LDA+U run on VTiO₄ (Pnc2, no. 30) finished: magnetic moment per formula unit = 1.00 μB